First-principles data

crystal	space group	method	result
monoclinic Ca₂BiMnO₆	P2₁/m	r2SCAN+U	mh* (∥ c) 1.4 m₀; mh* (∥ b) 3.0 m₀; mh* normal to the bc plane 22 m₀
tetragonal Li₂SrBe₄O₆	P4/ncc	r2SCAN	hole effective mass mh* in the (001) plane 8.8 m₀; mh* (∥ c) 1.7 m₀
C4H4BaO6	P212121	r2SCAN+rVV10	effective hole mass parallel to a 7.0 m₀; mh* (∥ b) 7.7 m₀; mh* (∥ c) 24 m₀
orthorhombic Ca₃SiAs₄	Pnma	r2SCAN	mh* (∥ b) 0.21 m₀; mh* (∥ c) 0.85 m₀; effective hole mass parallel to a 3.1 m₀